Computed values

Al₂FeLi in P4/mmm / r²SCAN / density: 3.60 g/cm³ / energy above competing phases: 38 meV/atom / cohesive energy: 3.54 eV/atom / states at Fermi level: 0.31 per eV per atom
TlRh₆NdB₂ in Fm3̄m / r²SCAN / density: 11.17 g/cm³ / energy above competing phases: 41 meV/atom / states at Fermi level: 0.64 per eV per atom
MgSrLi₂P₂ in P2/m / r²SCAN / density: 2.68 g/cm³ / energy above competing phases: 26 meV/atom / cohesive energy: 3.26 eV/atom
SiBr2Cl4 in P1 / r2SCAN+rVV10 / density: 2.59 g/cm³ / energy above competing phases: 35 meV/atom / cohesive energy: 2.90 eV/atom
InTlBr₂ in Pmma / r²SCAN / density: 5.93 g/cm³ / energy above competing phases: 7 meV/atom / cohesive energy: 2.65 eV/atom
AlTcGe in P4/nmm / r²SCAN / density: 7.66 g/cm³ / energy above competing phases: 34 meV/atom
PdK₂As₂ in Cmcm / GGA-PBE / density: 3.80 g/cm³ / cohesive energy: 2.80 eV/atom
cubic perovskite MgKH₃ / GGA-PBEsol / density: 1.756 g/cm³ / mean distance to the nearest neighbour: 2.152 Å / lattice constant a: 3.975 Å / mean distance from the H site to its 2 nearest neighbours: 1.987 Å [expt.: a = 4.025 Å (cubic perovskite, 298 K, XRD)]